DFT results

MACE-MPA-0 (machine-learned potential) gives Mo1 Ni2 Pt2 Ti1 (#8) a unit cell volume (12 atoms) of 168.0 Å³.

r2SCAN gives NdRhCuGe2 (Cmme) a unit cell volume of 356.4 Å³, a number of formula units Z of 4 and a volume per atom of 17.82 Å³.

r2SCAN+SOC gives Ga1 P1 Pd2 Sr1 (#107) a unit cell volume (10 atoms) of 188.2 Å³.

EAM (force field) gives Ag3 Pd1 (#221) a unit cell volume of 65.37 Å³ and a number of formula units Z of 1.

HSE12s gives S4 Sc3 (#12) a unit cell volume of 279.9 Å³ and a number of atoms in the cell of 14.

r2SCAN gives PuNi3-type YNi$_{3}$ a unit cell volume (hexagonal axes, Z = 9) of 508.3 Å³ and a volume per atom of 14.12 Å³.

revPBE gives Eu3 Fe5 O12 (#230) a unit cell volume of 2034 Å³ and a number of formula units Z of 8.

rVV10 predicts that S1 Se3 Sn4 (#9) (remark: doubtful: the k-mesh, or the interpolation on it, may be too coarse) has a unit cell volume of 888.3 Å³ and a number of formula units Z of 4.

r2SCAN predicts that hexagonal NbB$_{2}$ has a unit cell volume of 27.68 Å³ and a number of atoms in the cell of 3.

r2SCANh predicts that Ag1 B1 S3 (#9) has a unit cell volume (20 atoms) of 401.6 Å³ and a volume per atom of 20.08 Å³.

WC gives Au1 Ni1 O2 (#166) a unit cell volume (hexagonal axes, Z = 3) of 135.1 Å³.

revTPSS gives C2 Si1 Zr1 (#156) a unit cell volume (4 atoms) of 53.18 Å³.